Task: estimate the r²SCAN+rVV10 result for amorphous Al oxynitride with 47% N (remark: a learned potential made the glass).
Answer: phonon contribution to the entropy at 300 K 1.48 k_B per atom and zero-point energy per atom 93.1 meV atom⁻¹

Q: What does DFT-r2SCAN give for CsSbO2 (C2/c)?
A: The lattice vibrational entropy at 50 K is 27.2 J/(mol K), the lattice vibrational entropy at 100 K is 57.6 J/(mol K), the lattice vibrational entropy at 200 K is 102.0 J/(mol K), the lattice vibrational entropy at 298 K is 134.0 J/(mol K), the lattice vibrational entropy at 600 K is 197.6 J/(mol K) and the lattice vibrational entropy at 1000 K is 247.2 J/(mol K).

Q: What does a learned potential, harmonic, on a structure that the potential relaxed and DFT didn't give for Ti7CrS24 (Cm)?
A: The ω_upper/ω_lower of the lowest phonon gap (MLIP, 1 if none) is 1.34, the vibrational zero-point energy calculated with a machine learning force field is 48.8 meV atom⁻¹ and the vibrational entropy at 298 K from a machine-learning potential is 771 J/(mol K).

Q: What does PBEsol+DMFT give for Pt2PdAsTe (P21/m)?
A: The γ is 4.885 mJ/(mol K²).

Q: What does r²SCAN+rVV10 give for ZnC (P-3m1)?
A: The E_hull is 85 meV atom⁻¹, the E_coh is 4.61 eV/atom, the total DOS at the Fermi energy is 0.14 per eV per atom, the γ_bare is 0.68 mJ/(mol K²) and the ρ_calc is 5.05 g/cm³.

Q: What does DFT-r2SCAN give for ZnAgCu2 (Pmmn)?
A: The E_hull is 74 meV atom⁻¹, the E_coh is 3.02 eV/atom, the total DOS at the Fermi energy is 0.25 per eV per atom, the γ_bare is 2.32 mJ/(mol K²) and the ρ_calc is 9.28 g/cm³.

Q: What does DFT-r2SCAN give for GaMgBa6 (I4/mmm)?
A: The E_hull is 25 meV atom⁻¹, the E_coh is 2.22 eV/atom, the total DOS at the Fermi energy is 0.60 per eV per atom, the γ_bare is 11.36 mJ/(mol K²) and the ρ_calc is 3.66 g/cm³.

Task: estimate the DFT-r2SCAN result for AgZr4N2 (Cmcm).
Answer: E_hull 32 meV atom⁻¹, E_coh 6.19 eV/atom, total DOS at the Fermi energy 0.35 per eV per atom, γ_bare 5.74 mJ/(mol K²) and ρ_calc 7.40 g/cm³

Task: estimate the DFT-r2SCAN result for Al3Au2IrHf3 (P-62m).
Answer: E_hull 0.0 meV atom⁻¹, E_coh 5.68 eV/atom, total DOS at the Fermi energy 0.41 per eV per atom, γ_bare 8.64 mJ/(mol K²), ρ_calc 12.5 g/cm³ and formation energy per atom including spin-orbit coupling -0.849 eV/atom

Q: What does DFT-r2SCAN give for a-Fe65Zr20Co9Si6 (remark: a learned potential made the glass)?
A: The phonon contribution to the entropy at 300 K is 3.73 k_B per atom and the zero-point energy per atom is 34.9 meV atom⁻¹.

Task: estimate the DFT-r2SCAN result for PtBaGe (P213).
Answer: CV at 50 K 36.6 J/(mol K), CV at 100 K 57.9 J/(mol K), CV at 200 K 69.6 J/(mol K), CV at 298 K 72.3 J/(mol K), CV at 600 K 74.1 J/(mol K) and CV at 1000 K 74.7 J/(mol K)

Task: estimate the r²SCAN+rVV10 result for CuP4Se4I (Cmce).
Answer: lattice vibrational entropy at 50 K 60 J/(mol K), lattice vibrational entropy at 100 K 138 J/(mol K), lattice vibrational entropy at 200 K 258 J/(mol K), lattice vibrational entropy at 298 K 343 J/(mol K), lattice vibrational entropy at 600 K 508 J/(mol K) and lattice vibrational entropy at 1000 K 633 J/(mol K)

Q: What does DFT-r2SCAN give for Cu2OF2 (Ibam)?
A: The E_hull is 213 meV atom⁻¹, the E_coh is 3.68 eV/atom, the total DOS at the Fermi energy is 0.29 per eV per atom, the γ_bare is 3.40 mJ/(mol K²) and the ρ_calc is 5.47 g/cm³.

Task: estimate the a learned potential, harmonic, at constant volume, without any electrons' part, on a structure that the potential relaxed and DFT didn't result for Sr5Cd12SnAs12 (P-31m) (element: Sn).
Answer: constant-volume heat capacity CV at 298 K (MLIP, harmonic approximation) 726 J/(mol K)

Q: What does DFT-r2SCAN give for G-phase Ni16Mn6Si7?
A: The lattice vibrational entropy at 50 K is 35 J/(mol K), the lattice vibrational entropy at 100 K is 188 J/(mol K), the lattice vibrational entropy at 200 K is 510 J/(mol K), the lattice vibrational entropy at 298 K is 754 J/(mol K), the lattice vibrational entropy at 600 K is 1230 J/(mol K) and the lattice vibrational entropy at 1000 K is 1592 J/(mol K).

Q: What does DFT-r2SCAN give for Pt2PdCa8 (Cm)?
A: The E_hull is 78 meV atom⁻¹, the E_coh is 3.47 eV/atom, the total DOS at the Fermi energy is 0.43 per eV per atom, the γ_bare is 11.1 mJ/(mol K²), the ρ_calc is 4.09 g/cm³ and the formation energy per atom including spin-orbit coupling is -0.528 eV/atom.